Calculated properties

- Ni8RhS8 in Fm-3m: r2SCAN permittivity at 633 nm (ε1) -0.93, permittivity at 633 nm (ε2) 21